DFT results

Within LDA, Ta2O5 (Cmmm) (started as Cmmm) (remark: doubtful: it includes the strain energy of another functional's geometry) is found to have a ΔE_f of -3.16 eV atom⁻¹. When Ta2O5 (phase not stated) is measured, the formation enthalpy is -489 kcal/mol (298 K).
Within PBEsol, RhLi7 (Fm-3m) is found to have a ΔE_f of 0.01 eV atom⁻¹.
Within r2SCAN, Co2Sc7S2 (Imm2) is found to have a ΔE_f of -0.86 eV atom⁻¹.
Within vdW-DF2, Li2CS3 (P21/m) is found to have a ΔE_f of -0.72 eV atom⁻¹.
W2BaO7 (P21/c) was studied in r2SCAN, where its ΔE_f equals -2.62 eV atom⁻¹.
Ir3GaGe2 (P6/mmm) was studied in r2SCAN (remark: doubtful: it includes the strain energy of another functional's geometry), where its ΔE_f equals -0.24 eV atom⁻¹.
MgBi2Te4 (R-3m) was studied in vdW-DF-cx, where its ΔE_f equals -0.40 eV atom⁻¹.
Within r2SCAN+rVV10, TlTaWO6 (Ima2) is found to have a ΔE_f of -2.47 eV atom⁻¹.
Within r2SCAN+rVV10, GaIn4N5 (Cmc21) is found to have a ΔE_f of -0.24 eV atom⁻¹.
NiB3 (C2/m) was studied in r2SCAN, where its ΔE_f equals 0.25 eV atom⁻¹.
SnPt2Hf2Ge (Pm) was studied in r2SCAN, where its ΔE_f equals -1.06 eV atom⁻¹.
Mo6O11 (P-1) was studied in r2SCAN+U, where its ΔE_f equals -1.97 eV atom⁻¹.
Within LDA, AlIn4PAs4 (Imm2) is found to have a ΔE_f of -0.25 eV atom⁻¹.
Cu2BaGeS4 (P3121) was studied in LDA, where its ΔE_f equals -0.89 eV atom⁻¹.
Within r2SCAN, BaC8 (Fddd) is found to have a ΔE_f of -0.11 eV atom⁻¹.
Within GAM, Cd3BeTeS3 (R3m) is found to have a ΔE_f of -0.39 eV atom⁻¹.
CuPt2Hf (P4/mmm) was studied in r2SCAN, where its ΔE_f equals -0.89 eV atom⁻¹.
PbZr2 (I4/mcm) was studied in LDA (remark: doubtful: it includes the strain energy of another functional's geometry), where its ΔE_f equals -0.22 eV atom⁻¹.
NaHTe (P21/m) was studied in HSE06, where its ΔE_f equals -0.45 eV atom⁻¹.
CoRuTa4 (I422) was studied in PET-OMat-S (machine-learned potential), where its ΔE_f equals -0.16 eV atom⁻¹.
NiZrBC (P4/nmm) was studied in r2SCAN, where its ΔE_f equals -0.70 eV atom⁻¹.
NbRu2Co (Pmm2) was studied in SevenNet-l3i5 (machine-learned potential), where its ΔE_f equals -0.13 eV atom⁻¹.
Within r2SCAN, Al5Si (P-62m) is found to have a ΔE_f of 0.13 eV atom⁻¹.
IrFe2W (I-4m2) was studied in r2SCAN, where its ΔE_f equals -0.01 eV atom⁻¹.
PtMoSi (Pnma) was studied in WC (remark: doubtful: it includes the strain energy of another functional's geometry), where its ΔE_f equals -0.51 eV atom⁻¹.
Within r2SCAN+rVV10, CdNa2GeS4 (I-4) is found to have a ΔE_f of -0.93 eV atom⁻¹.
Within TM, MoTaSiC3 (P3m1) is found to have a ΔE_f of 0.20 eV atom⁻¹.
Ce5ON4 (Immm) was studied in r2SCAN, where its ΔE_f equals -2.00 eV atom⁻¹.
Within PET-OMat-S (machine-learned potential), CuGe4SSe4 (R3m) is found to have a ΔE_f of -0.20 eV atom⁻¹.
CdMgSi2P4 (I-4) was studied in WC (remark: doubtful: it includes the strain energy of another functional's geometry), where its ΔE_f equals -0.32 eV atom⁻¹.
Within r2SCAN, SnRh8Ge2 (Immm) is found to have a ΔE_f of -0.27 eV atom⁻¹.
Mg5Si3 (P63/mcm) was studied in r2SCAN, where its ΔE_f equals -0.02 eV atom⁻¹.